DFT results

Crystal	Symmetry	Theory	Result
InCu₂Sb	P6̄m2	r²SCAN+rVV10	unit-cell volume 73.56 Å³; number of formula units Z 1
Co₄PtNi	P6/mmm	PET-OMat-S (machine-learned potential)	unit-cell volume 71.31 Å³; number of formula units Z 1
Ni2MnGe	I4/mmm	r2SCAN	unit-cell volume (8 atoms) 96.48 Å³
Cu₂ZrS₃	C2/m	AM05	unit-cell volume 439.7 Å³; number of atoms in the cell 24; volume per atom 18.32 Å³
Y2Zn2Tl	P4/mbm	r2SCAN	unit-cell volume (Z = 2) 228.4 Å³
Ti(SeO₃)(SeO₄)	P3	r²SCAN+rVV10	unit-cell volume (10 atoms) 142.6 Å³
monoclinic Cu₂GeS₃	Cc	r2SCAN	unit-cell volume 438.7 Å³; number of atoms in the cell 24
BaPd(IO₃)₄	P1	r²SCANh	unit-cell volume 302.9 Å³; number of formula units Z 1
La₃Sb	Pm3̄m	r²SCAN+rVV10	unit-cell volume 122.9 Å³; number of formula units Z 1; volume per atom 30.73 Å³
MgZnO₂	P3m1	PBEsol	unit-cell volume (4 atoms) 47.42 Å³
YPtAuAg	I4̄m2	MS-PBEl	unit-cell volume 148.1 Å³; number of atoms in the cell 8
B₃P₂As	Imm2	rev-vdW-DF2	unit-cell volume 149.2 Å³; number of formula units Z 2
Ga₂AlN₂P	Imm2	r2SCAN	unit-cell volume 165.6 Å³; number of formula units Z 2
IrPdGe	P4/nmm	PBEsol	unit-cell volume 92.38 Å³; number of formula units Z 2
ZrIrCuIn	F4̄3m	r2SCAN	unit-cell volume (Z = 4) 271.0 Å³
Ge₄SSe₂Te	P4mm	LDA	unit-cell volume 181.0 Å³; number of formula units Z 1